VPt8 [#139]
functional: DFT (PBEsol)
magnetic moment: 0.00 μB per formula unit

MnCo3 [#166]
functional: r2SCAN meta-GGA
magnetic moment: 9.06 μB per formula unit

CsKRuF6 [#216]
functional: PW91
remark: another spin order may be lower
magnetic moment: 2.00 μB per formula unit

SrTaF7 [#4]
functional: r2SCAN meta-GGA
magnetic moment: 0.00 μB per formula unit

YFe2 [#227]
functional: HISS
magnetic moment: 3.60 μB per formula unit

tetragonal SrMoO4
functional: r²SCANh
magnetic moment: 0.00 μB per formula unit

Cu(BF4)F [#14]
functional: r²SCAN+U+rVV10
magnetic moment: 0.00 μB per formula unit

Ac2Pt [#166]
functional: r2SCAN meta-GGA
magnetic moment: 0.00 μB per formula unit